{"formula": "orthorhombic Nb3W6Ta2Mo", "sg": "Immm", "xc": "PET-OMat-S (machine-learned potential)", "mean atomic volume [Å³ per atom]": 17}